Formula  Space group  System  Method  Heat of solution of Cu [eV]  Heat of solution of Cu at saturation [eV]  Change of volume by one atom of Cu [Å³]  Excess of the heat at saturation over that from the element [eV]
Hf5N4  R-3m  dilute Cu solute  r²SCAN  1.65  1.86  -1.5  0.21